r2SCAN+U predicts that NiPt12O16 [P-1] has a magnetisation μ_0M of 0.068 T and a spin polarization P at the Fermi energy of -2 %.

r²SCAN predicts that tetragonal NbPd₅Al [P4/mmm, tetragonal] has a magnetisation μ_0M of 0.034 T and a spin polarization P at the Fermi energy of 47 %.

r²SCAN gives tetragonal Sc₂N [I4₁/amd, tetragonal] a magnetisation μ_0M of 0.18 T and a spin polarization P at the Fermi energy of -6 %.

r2SCAN+U predicts that cubic Cs₂NaUBr₆ [Fm3̄m, cubic] has a magnetisation μ_0M of 0.091 T.

r²SCAN predicts that hexagonal La₅AuGe₃ [P6̄2m, hexagonal] has a magnetisation μ_0M of 0.078 T and a spin polarization P at the Fermi energy of 25 %.

r2SCAN+U predicts that monoclinic Ni₃O₂(BO₃) [P2/m, monoclinic] has a magnetisation μ_0M of 0.71 T and a spin polarization P at the Fermi energy of 100 %.

r²SCAN predicts that monoclinic Sr₂EuPaO₆ [C2/m, monoclinic] has a magnetisation μ_0M of 0.43 T.

r²SCAN gives rhombohedral Li₄ScPu₃Se₈ [R3̄m, rhombohedral] a magnetisation μ_0M of 0.47 T.

r2SCAN+U predicts that Sr2FeRhO6 [Fm-3m] has a magnetisation μ_0M of 0.68 T and a spin polarization P at the Fermi energy of -100 %.

r2SCAN+rVV10 predicts that monoclinic Mn₃Rh₂Te₈ [C2/m, monoclinic] has a magnetisation μ_0M of 0.39 T and a spin polarization P at the Fermi energy of 72 %.

In the lab, Mn3Ge (D0_22, I4/mmm) shows a saturation magnetisation of 0.09 T (298 K). r²SCAN gives orthorhombic Mn₃Ge [Pmmn, orthorhombic] a magnetisation μ_0M of 0.56 T and a spin polarization P at the Fermi energy of -19 %.

r²SCAN predicts that hexagonal Ti₃Pd₂In₃ [P6̄2m, hexagonal] has a magnetisation μ_0M of 0.049 T and a spin polarization P at the Fermi energy of 10 %.

r²SCAN gives orthorhombic YMn₆Co₆ [Immm, orthorhombic] a magnetisation μ_0M of 0.96 T and a spin polarization P at the Fermi energy of -25 %.

r²SCAN gives CrTi2Te4 [C2/m] a magnetisation μ_0M of 0.39 T and a spin polarization P at the Fermi energy of 100 %.

r²SCAN predicts that monoclinic Rh₂Pd₅Pt₅ [C2/m, monoclinic] has a magnetisation μ_0M of 0.42 T and a spin polarization P at the Fermi energy of -20 %.

r²SCAN gives monoclinic Y₈RhAu₂ [C2/m, monoclinic] a magnetisation μ_0M of 0.042 T and a spin polarization P at the Fermi energy of 13 %.